Calculations on strontium pyroniobate (Sr2Nb2O7) (Cmc21) (-2% uniaxial strain along [100]) with r2SCAN yield a longest distance from Sr to its first shell of neighbours of 3.130 Å and a mean transverse strain of 0.851 %.